Calculated properties

We ran SevenNet-0+D3(BJ) (machine-learned potential) on SrAl2O4 in C2 and found that its cell volume (28 atoms) is 388.0 Å³ and its volume per atom is 13.86 Å³.
When Ge₂As₂Te₅ in P3̄m1 is calculated with rev-vdW-DF2, the cell volume (Z = 1) is 248.5 Å³.
When AlAsO₄ in C222₁ is calculated with DFT (PBEsol), the cell volume (24 atoms) is 371.3 Å³.
We ran SevenNet-0 (machine-learned potential) on Al₂Ga₂TiO₈ in C2/m and found that its cell volume (26 atoms) is 289.9 Å³.
When KLi₂F₃ in I4/mmm is calculated with HSE06 hybrid DFT, the cell volume is 140.0 Å³ and the number of atoms in the cell is 12.
We ran vdW-DF-cx on BiAsSe3 in R-3 and found that its cell volume (hexagonal axes) is 830.4 Å³ and its number of formula units Z is 6.
When Ba₂CuO₃ in Immm is calculated with DFT (PBEsol), the cell volume (12 atoms) is 200.8 Å³.
When AlSnS₂ in R3̄m is calculated with r2SCAN meta-GGA, the cell volume (hexagonal axes, Z = 3) is 253.7 Å³.
We ran PBE+D3(BJ) on SnSbCl in P3m1 and found that its cell volume (Z = 1) is 89.84 Å³ and its volume per atom is 29.95 Å³.
We ran r2SCAN meta-GGA on Sc₂CuSb in Amm2 and found that its cell volume (8 atoms) is 166.0 Å³.
When CaTiO₃ in R3̄ is calculated with PBEsol+U, the cell volume (hexagonal axes) is 364.5 Å³ and the number of atoms in the cell is 30.
When CaMg₇Ga₁₆Si₈As₃₂ in I4̄2m is calculated with r2SCANh, the cell volume is 2967 Å³, the number of atoms in the cell is 128 and the volume per atom is 23.18 Å³.